Simulation summary

Within r²SCAN, Ho2Si2O7 (space group Pnma) (at 600 K) is found to have a frequency below which heat is carried in 100 nm grains (50%) of 62 cm-1 and a frequency below which heat is carried in 100 nm grains (90%) of 178 cm-1.
PtCr2O8 (space group C2/m) (at 300 K) was studied in r2SCAN+rVV10, where its frequency below which heat is carried in 100 nm grains (50%) equals 65 cm-1 and its frequency below which heat is carried in 100 nm grains (90%) equals 231 cm-1.
Within r²SCAN, K₂Cd₂O₃ (space group P2₁/c) (300 K) is found to have a frequency below which heat is carried in 100 nm grains (50%) of 80 cm-1 and a frequency below which heat is carried in 100 nm grains (90%) of 369 cm-1.
Within r2SCAN+U, MnTi₂O₅ (space group Cmcm) (300 K) is found to have a frequency below which heat is carried in 100 nm grains (50%) of 96 cm-1 and a frequency below which heat is carried in 100 nm grains (90%) of 346 cm-1.
Sr₂YMn₃O₈ (space group P4/mmm) (300 K) was studied in r2SCAN+U, where its frequency below which heat is carried in 100 nm grains (50%) equals 120 cm-1 and its frequency below which heat is carried in 100 nm grains (90%) equals 460 cm-1.
RhPSe (space group P213) (at 600 K) was studied in r²SCAN, where its frequency below which heat is carried in 100 nm grains (50%) equals 107 cm-1 and its frequency below which heat is carried in 100 nm grains (90%) equals 171 cm-1.
MgAlO(PO₄) (space group P2₁/c) (600 K) was studied in r²SCAN, where its frequency below which heat is carried in 100 nm grains (50%) equals 83 cm-1 and its frequency below which heat is carried in 100 nm grains (90%) equals 271 cm-1.
Within r²SCAN, half-Heusler ScNiBi (space group F4̄3m) (300 K) is found to have a frequency below which heat is carried in 100 nm grains (50%) of 73 cm-1 and a frequency below which heat is carried in 100 nm grains (90%) of 106 cm-1.
Within r²SCAN, ordered PtSe₀.₂₅S₀.₇₅ (space group P4̄m2) (600 K) is found to have a frequency below which heat is carried in 100 nm grains (50%) of 73 cm-1 and a frequency below which heat is carried in 100 nm grains (90%) of 137 cm-1.
Within r²SCAN, pyrite-type ruthenium(IV) sulfide (300 K) is found to have a frequency below which heat is carried in 100 nm grains (50%) of 134 cm-1 and a frequency below which heat is carried in 100 nm grains (90%) of 301 cm-1.
Within r²SCAN, SrCa4O5 (space group C2/m) (at 600 K) is found to have a frequency below which heat is carried in 100 nm grains (50%) of 105 cm-1 and a frequency below which heat is carried in 100 nm grains (90%) of 299 cm-1.
Sr₆ZrO₈ (space group Fm3̄m) (300 K) was studied in r²SCAN, where its frequency below which heat is carried in 100 nm grains (50%) equals 81 cm-1 and its frequency below which heat is carried in 100 nm grains (90%) equals 211 cm-1.
Within r²SCAN, AgMgP2O7 (space group C2) (at 600 K) is found to have a frequency below which heat is carried in 100 nm grains (50%) of 86 cm-1 and a frequency below which heat is carried in 100 nm grains (90%) of 350 cm-1.
neodymium heptatantalate (space group P6̄c2) (300 K) was studied in r²SCAN, where its frequency below which heat is carried in 100 nm grains (90%) equals 310 cm-1.
Ba3CoTa2O9 (space group P-3m1) (at 600 K) was studied in r2SCAN+U, where its frequency below which heat is carried in 100 nm grains (50%) equals 83 cm-1 and its frequency below which heat is carried in 100 nm grains (90%) equals 348 cm-1.
Within r2SCAN+rVV10, K2CuP (space group Cmcm) (at 300 K) is found to have a frequency below which heat is carried in 100 nm grains (50%) of 55 cm-1 and a frequency below which heat is carried in 100 nm grains (90%) of 128 cm-1.